Computed values

With r2SCAN+rVV10, we obtain for Pnma Fe3C(010) on Cmc21 MoP2(010) a work of separation of 2.94 J/m², a shortest interfacial contact distance of 2.20 angstrom and a work function difference (Fe3C minus MoP2) of -0.557 eV.
Calculations on InBiTe2 (space group R3m) with r2SCAN+SOC (remark: The undoped crystal's own electrons and holes change the coefficient by 10 μV/K or more up to 10²⁰ per cm³ at 300 K, up to 10²⁰ at 600 K and up to 10²⁰ at 900 K, and the second set's often at heavier doping and lower temperature too. Those values hang on the overlap, and on giving electrons and holes the same relaxation time. r2SCAN can close a real gap. HSE06 gives these bands no gap) yield a Seebeck coefficient S of the undoped material at 300 K of 10 μV K⁻¹, a Seebeck coefficient S of the undoped material at 600 K of 17 μV K⁻¹ and a Seebeck coefficient S of the undoped material at 900 K of 13 μV K⁻¹.
With DFT (r2SCAN), we obtain for Ca2Si (space group Fm-3m) (at 300 K) a cubic anharmonic force as a percentage of the harmonic force at classical thermal displacements of 18, a percentage contribution of four-phonon processes to the scattering of heat-carrying phonons of 5 and a tunnelling contribution as a percentage of thermal conductivity of 2.
Calculations on SnZnSc (space group P63/mmc) with PBEsol+SOC yield an intraband plasma frequency Ω_p of 2.6 eV, a root-mean-square Fermi velocity of 0.51 ×10⁶ m/s, a logarithmic average phonon frequency ω_log of 16 meV, an α²F(ω)/ω-weighted RMS phonon energy of 19 meV, an EPC constant λ × second moment of the phonon energy ⟨ω²⟩ of 48 meV² and a λ-weighted median phonon energy of 19 meV.
Calculations on PdLaSb (space group P63/mmc) with r2SCAN+rVV10 yield an imaginary dielectric function ε_2 (interband only) at 3 eV of 13 and an imaginary dielectric function ε_2 (interband only) at 5 eV of 8.3.
Calculations on Al3Ba (space group Pmma) with DFT (r2SCAN) yield an occupation n_5p per Ba atom of 5.9, a Ba 5p-band center vs. E_F (occupied states) of -14.03 eV, an occupation n_3p per Al atom of 2.4 and an Al 3p-band center vs. E_F (occupied states) of -3.13 eV.
Calculations on the (1 0 0) face of Al3ZnTi2 (space group Cmmm) (5.8 Å thin film) with vdW-DF3-opt1 yield an E_vac − E_F of 4.25 eV.
With DFT (r2SCAN), we obtain for PdNiLa (space group P-6m2) a magnetic moment per atom of 0.00 μB/atom.
With DFT (r2SCAN), we obtain for CuNbO3 (space group R-3) a rate of change of the band gap with pressure of -8.9 meV/GPa, a theoretical band gap volume deformation potential of 0.96 eV, a theoretical derivative of the smallest direct gap with respect to ln V of 0.95 eV and a B of 108 GPa.
With DFT (r2SCAN), we obtain for ZnCuRhMg (space group F-43m) an imaginary dielectric function ε_2 (interband only) at 3 eV of 8.1 and an imaginary dielectric function ε_2 (interband only) at 5 eV of 5.3.
With r2SCAN+U on a learned potential's paths, we obtain for Ag migration by the interstitial mechanism in 2H-AgCoO2 (space group P63/mmc) (charge: 1, path: the easiest) a migration energy barrier of 0.12 eV.
With PET-MAD-S 1.6 (machine-learned potential), we obtain for Nb3Ta2HfC6 (space group P4mm) (remark: without LO-TO splitting) an ω_max(Γ) of 604 1/cm.
With vdW-DF3-opt1, we obtain for a (110)-oriented film of Cu2RhHf3 (~9 Å thick ({110} of the parent cubic lattice), outermost Cu replaced by Au) a DOS near E_F (about ±0.2 eV) of 0.894 states/eV per atom.
Calculations on Ag2TeO4 (space group C2/m) (absolute temperature 600 K) with DFT (r2SCAN) yield a κ-weighted median phonon group velocity for transport along the most conductive direction of 3.0 km/s and a median relaxation time τ of the heat carriers in the direction of maximum thermal conductivity of 0.58 ps.
With DFT (PBEsol), we obtain for Ga3PAs2 (space group I-4m2) a wavenumber of the lowest-lying optical phonon at the Brillouin zone centre (negative if imaginary) of 71.95 1/cm, an isotropic average of the lattice thermal conductivity tensor at 300 K of 30.67 W/m·K, a lattice thermal conductivity perpendicular to the c axis at 300 K of 33.39 W/m·K and an isotopically pure lattice thermal conductivity κ_pure at 300 K, averaged over x, y and z of 31.25 W/m·K.
Calculations on NiV2 (space group I4/mmm) with DFT (r2SCAN) yield a heat of formation of -0.03 eV per atom.
With r2SCAN+rVV10, we obtain for TaMoN (space group P4/nmm) a heat of formation of -0.94 eV per atom.
Calculations on Cl interstitial migration in monoclinic ZrO2 (1+ charge state) with RPA+ on r2SCAN's orbitals (remark: The r2SCAN search in 96 sites also met a path whose top is at only about 1.2 eV; this method missed its lab check) yield a barrier height for (1 0 0) in-plane migration of 1.63 eV.
With DFT (r2SCAN), we obtain for IrPtMg2O8 (space group Cmmm) an absolute value of the spin moment μ_S at the Pt site (SOC included) of 0.25 μ_B.
With HISS+SOC, we obtain for In5AgLa (space group P4/mmm) a theoretical band gap of 0.00 eV.
With r2SCAN+D3(BJ), we obtain for the (001) surface of Sr4CaO5 (space group I4/m) (7.6 Å film) a theoretical smallest valence-to-conduction band gap at the same k-point of 2.930 eV.
Calculations on Sc5SbTe4 (space group R-3m) with DFT (r2SCAN) yield an ω_log (r2SCAN) of 15.6 meV, a λ_ep⟨(ħω)²⟩ with the r²SCAN functional of 100 meV² and a thermodynamic critical field H_c at 0 K of 0 mT.
With DFT (r2SCAN), we obtain for AlTb3 (space group P63/mmc) a volume of 26.8 A^3/atom.
With DFT (r2SCAN), we obtain for Ba3Pt8Tl (space group R3m) a shear modulus of 46 GPa and a Young's modulus (Y) of 122 GPa.